First-principles data

r²SCAN run on Cs4KLiGa2F12 (R-3m) finished: ε∞ = 2.20, lattice contribution to the permittivity ε_latt = 4.99, index of refraction (n) = 1.48, refractive index anisotropy (Δn) = 0.007, sub-gap reflectivity R = 0.038, electronic polarisability = 23.9 Å³ per formula unit